Calculated properties

[r²SCAN+SOC] Sn2TeI2 in R-3m: spin-orbit-induced spin splitting in the valence band = 0.00 meV, valence-band spin-splitting constant = 0.00 eV Å, spin-orbit-induced spin splitting in the conduction band = 0.00 meV, linear spin-splitting coefficient of the conduction band = 0.00 eV Å
[r²SCAN+SOC] rhombohedral CdCl6Cs4 in R-3c: spin-orbit-induced spin splitting in the valence band = 0.00 meV, valence-band spin-splitting constant = 0.00 eV Å, spin-orbit-induced spin splitting in the conduction band = 0.00 meV, linear spin-splitting coefficient of the conduction band = 0.00 eV Å
[r²SCAN+SOC] rhombohedral Bi6O12Te in R-3: spin-orbit-induced spin splitting in the valence band = 0.00 meV, valence-band spin-splitting constant = 0.00 eV Å, spin-orbit-induced spin splitting in the conduction band = 0.00 meV, linear spin-splitting coefficient of the conduction band = 0.00 eV Å
[r²SCAN+SOC] tetragonal Au2O2Sr in I4_1/amd: spin-orbit-induced spin splitting in the valence band = 0.00 meV, valence-band spin-splitting constant = 0.00 eV Å, spin-orbit-induced spin splitting in the conduction band = 0.00 meV, linear spin-splitting coefficient of the conduction band = 0.00 eV Å
[r²SCAN+SOC] monoclinic C6H14ClNO5 in P2_1: spin-orbit-induced spin splitting in the valence band = 2 meV, spin-orbit-induced spin splitting in the conduction band = 0.00 meV
[r²SCAN+SOC] monoclinic C8H4CaO4 in P2_1/c: spin-orbit-induced spin splitting in the valence band = 0.00 meV, valence-band spin-splitting constant = 0.00 eV Å, spin-orbit-induced spin splitting in the conduction band = 0.00 meV, linear spin-splitting coefficient of the conduction band = 0.00 eV Å
[r²SCAN+SOC] C7H8N2O3S in P-1: spin-orbit-induced spin splitting in the valence band = 0.00 meV, valence-band spin-splitting constant = 0.00 eV Å, spin-orbit-induced spin splitting in the conduction band = 0.00 meV, linear spin-splitting coefficient of the conduction band = 0.00 eV Å
[r²SCAN+SOC] monoclinic Br3OSc2 in C2/m: spin-orbit-induced spin splitting in the valence band = 0.00 meV, valence-band spin-splitting constant = 0.00 eV Å, spin-orbit-induced spin splitting in the conduction band = 0.00 meV, linear spin-splitting coefficient of the conduction band = 0.00 eV Å
[r²SCAN+SOC] trigonal AsKPRbZn2 in P3m1: spin-orbit-induced spin splitting in the valence band = 0.00 meV, spin-orbit-induced spin splitting in the conduction band = 0.00 meV
[r²SCAN+SOC] Cs4H2BrCl in P2/m: spin-orbit-induced spin splitting in the valence band = 0.00 meV, valence-band spin-splitting constant = 0.00 eV Å, spin-orbit-induced spin splitting in the conduction band = 0.00 meV, linear spin-splitting coefficient of the conduction band = 0.00 eV Å
[r²SCAN+SOC] triclinic C26H24Cl6N2O2Pt in P-1: spin-orbit-induced spin splitting in the valence band = 0.00 meV, valence-band spin-splitting constant = 0.00 eV Å, spin-orbit-induced spin splitting in the conduction band = 0.00 meV, linear spin-splitting coefficient of the conduction band = 0.00 eV Å
[r²SCAN+SOC] monoclinic cesium magnesium phosphate in P2_1/c: spin-orbit-induced spin splitting in the valence band = 0.00 meV, valence-band spin-splitting constant = 0.00 eV Å, spin-orbit-induced spin splitting in the conduction band = 0.00 meV, linear spin-splitting coefficient of the conduction band = 0.00 eV Å
[r²SCAN+SOC] orthorhombic zinc orthostannate in Cmmm: spin-orbit-induced spin splitting in the valence band = 0.00 meV, valence-band spin-splitting constant = 0.00 eV Å, spin-orbit-induced spin splitting in the conduction band = 0.00 meV, linear spin-splitting coefficient of the conduction band = 0.00 eV Å
[r²SCAN+SOC] tetragonal ClF4Na in I-4m2: spin-orbit-induced spin splitting in the valence band = 0.00 meV, spin-orbit-induced spin splitting in the conduction band = 0.00 meV
[r²SCAN+SOC] monoclinic LiO8RhS2 in C2/m: spin-orbit-induced spin splitting in the valence band = 0.00 meV, valence-band spin-splitting constant = 0.00 eV Å, spin-orbit-induced spin splitting in the conduction band = 0.00 meV, linear spin-splitting coefficient of the conduction band = 0.00 eV Å
[r²SCAN+SOC] rhombohedral Br3CsTl in R-3: spin-orbit-induced spin splitting in the valence band = 0.00 meV, valence-band spin-splitting constant = 0.00 eV Å, spin-orbit-induced spin splitting in the conduction band = 0.00 meV, linear spin-splitting coefficient of the conduction band = 0.00 eV Å
[r²SCAN+SOC] tetragonal Cl7CuRb2 in I4/mmm: spin-orbit-induced spin splitting in the valence band = 0.00 meV, valence-band spin-splitting constant = 0.00 eV Å, spin-orbit-induced spin splitting in the conduction band = 0.00 meV, linear spin-splitting coefficient of the conduction band = 0.00 eV Å
[r²SCAN+SOC] rhombohedral Al2CsF8Rb in R-3: spin-orbit-induced spin splitting in the valence band = 0.00 meV, valence-band spin-splitting constant = 0.00 eV Å, spin-orbit-induced spin splitting in the conduction band = 0.00 meV, linear spin-splitting coefficient of the conduction band = 0.00 eV Å
[r²SCAN+SOC] tetragonal cesium tetrabromopalladate(II) in P4/mmm: spin-orbit-induced spin splitting in the valence band = 0.00 meV, valence-band spin-splitting constant = 0.00 eV Å, spin-orbit-induced spin splitting in the conduction band = 0.00 meV, linear spin-splitting coefficient of the conduction band = 0.00 eV Å
[r²SCAN+SOC] monoclinic Zn3(PO4)2·H2O in P2_1/c: spin-orbit-induced spin splitting in the valence band = 0.00 meV, valence-band spin-splitting constant = 0.00 eV Å, spin-orbit-induced spin splitting in the conduction band = 0.00 meV, linear spin-splitting coefficient of the conduction band = 0.00 eV Å
[r²SCAN+SOC] orthorhombic yttrium molybdate in Pbcn: spin-orbit-induced spin splitting in the valence band = 0.00 meV, valence-band spin-splitting constant = 0.00 eV Å, spin-orbit-induced spin splitting in the conduction band = 0.00 meV, linear spin-splitting coefficient of the conduction band = 0.00 eV Å
[r²SCAN+SOC] orthorhombic Ca2F8GaNa in Cmmm: spin-orbit-induced spin splitting in the valence band = 0.00 meV, valence-band spin-splitting constant = 0.00 eV Å, spin-orbit-induced spin splitting in the conduction band = 0.00 meV, linear spin-splitting coefficient of the conduction band = 0.00 eV Å
[r²SCAN+SOC] trigonal Cl9K3Mg2Pb in P-3m1: spin-orbit-induced spin splitting in the valence band = 0.00 meV, valence-band spin-splitting constant = 0.00 eV Å, CB split-off energy = 1.35 eV, spin-orbit-induced spin splitting in the conduction band = 0.00 meV, linear spin-splitting coefficient of the conduction band = 0.00 eV Å
[r²SCAN+SOC] orthorhombic S2SnSr in Pmc2_1: spin-orbit-induced spin splitting in the valence band = 12 meV, valence-band spin-splitting constant = 0.34 eV Å, spin-orbit-induced spin splitting in the conduction band = 31 meV, linear spin-splitting coefficient of the conduction band = 0.99 eV Å
[r²SCAN+SOC] hexagonal potassium lanthanum sulfide in P6_3/mmc: spin-orbit-induced spin splitting in the valence band = 0.00 meV, valence-band spin-splitting constant = 0.00 eV Å, spin-orbit-induced spin splitting in the conduction band = 0.00 meV, linear spin-splitting coefficient of the conduction band = 0.00 eV Å
[r²SCAN+SOC] orthorhombic AsCaNSr2 in Imma: spin-orbit-induced spin splitting in the valence band = 0.00 meV, valence-band spin-splitting constant = 0.00 eV Å, spin-orbit-induced spin splitting in the conduction band = 0.00 meV, linear spin-splitting coefficient of the conduction band = 0.00 eV Å
[r²SCAN+SOC] monoclinic AsIrTe in P2_1/c: spin-orbit-induced spin splitting in the valence band = 0.00 meV, valence-band spin-splitting constant = 0.00 eV Å, spin-orbit-induced spin splitting in the conduction band = 0.00 meV, linear spin-splitting coefficient of the conduction band = 0.00 eV Å
[r²SCAN+SOC] tetragonal CuOScSe in P4/nmm: spin-orbit-induced spin splitting in the valence band = 0.00 meV, valence-band spin-splitting constant = 0.00 eV Å, spin-orbit-induced spin splitting in the conduction band = 0.00 meV, linear spin-splitting coefficient of the conduction band = 0.00 eV Å
[r²SCAN+SOC] orthorhombic zinc hydroxyphosphate in Pnnm: spin-orbit-induced spin splitting in the valence band = 0.00 meV, valence-band spin-splitting constant = 0.00 eV Å, spin-orbit-induced spin splitting in the conduction band = 0.00 meV, linear spin-splitting coefficient of the conduction band = 0.00 eV Å
[r²SCAN+SOC] monoclinic Ga2(HPO3)3·4H2O in P2_1: spin-orbit-induced spin splitting in the valence band = 2 meV, spin-orbit-induced spin splitting in the conduction band = 0.00 meV
[r²SCAN+SOC] rhombohedral Be2Br6LiRb in R-3: spin-orbit-induced spin splitting in the valence band = 0.00 meV, valence-band spin-splitting constant = 0.00 eV Å, spin-orbit-induced spin splitting in the conduction band = 0.00 meV, linear spin-splitting coefficient of the conduction band = 0.00 eV Å
[r²SCAN+SOC] triclinic C10H8O4N6 in P-1: spin-orbit-induced spin splitting in the valence band = 0.00 meV, valence-band spin-splitting constant = 0.00 eV Å, spin-orbit-induced spin splitting in the conduction band = 0.00 meV, linear spin-splitting coefficient of the conduction band = 0.00 eV Å